{"formula": "monoclinic NiBi6Br", "sg": "Cm", "xc": "r2SCAN+rVV10", "volume of the unit cell [Å³]": 1009, "number of atoms in the cell": 32}
{"formula": "GdZnSi", "sg": "P-6m2", "xc": "HISS", "unit cell volume (Z = 1) [Å³]": 60.43, "volume per atom [Å³]": 20.14}
{"formula": "hexagonal TaNi6In", "sg": "P63/mmc", "xc": "r2SCAN+rVV10", "volume of the unit cell [Å³]": 193.0, "number of formula units Z": 2}
{"formula": "rhombohedral Sc2Se3", "sg": "R-3m", "xc": "r2SCAN+D3(BJ)", "cell volume (hexagonal axes, Z = 3) [Å³]": 360.4}
{"formula": "monoclinic BiSb3Se4Te2", "sg": "Pm", "xc": "MACE-MPA-0+D3(BJ) (machine-learned potential)", "cell volume (Z = 1) [Å³]": 285.1, "volume per atom [Å³]": 28.51}
{"formula": "tetragonal Ti3Cu4", "sg": "I4/mmm", "xc": "PBEsol", "volume of the unit cell (14 atoms) [Å³]": 187.6, "volume per atom [Å³]": 13.40}
{"formula": "rutile ZnF2", "xc": "LDA", "volume of the unit cell (6 atoms) [Å³]": 66.60}
{"formula": "Ruddlesden-Popper Sr2TiO4", "xc": "PBEsol", "unit-cell volume (14 atoms) [Å³]": 187.2, "volume per atom [Å³]": 13.37}
{"formula": "cubic CaZrF6", "sg": "Fm-3m", "xc": "SevenNet-l3i5 (machine-learned potential)", "unit cell volume [Å³]": 640.8, "number of formula units Z": 4, "volume per atom [Å³]": 20.03}
{"formula": "L10 NbIr", "xc": "LAK", "cell volume V [Å³]": 33.06, "number of formula units Z": 1}
{"formula": "monoclinic ZnAl5", "sg": "P2/m", "xc": "PBEsol", "cell volume (Z = 1) [Å³]": 95.65}
{"formula": "RuCu2Al", "sg": "P-3m1", "xc": "r2SCAN", "unit cell volume (4 atoms) [Å³]": 51.47, "volume per atom [Å³]": 12.87}
{"formula": "hexagonal ScNi4B", "sg": "P6/mmm", "xc": "r2SCAN", "conventional cell volume (Z = 2) [Å³]": 137.2}
{"formula": "rhombohedral Cs2InW3O12", "sg": "R-3m", "xc": "r2SCAN", "volume of the conventional unit cell (hexagonal axes, Z = 3) [Å³]": 859.7}
{"formula": "cubic Te", "sg": "Pm-3m", "xc": "PBE+D3(BJ)", "unit cell volume [Å³]": 31.11, "number of atoms in the cell": 1}
{"formula": "tetragonal AgSO4", "sg": "I-4", "xc": "MACE-MPA-0 (machine-learned potential)", "remark": "doubtful: it relaxed to a cell whose proportions differ from the given one's by over 8%", "conventional cell volume (Z = 2) [Å³]": 189.1}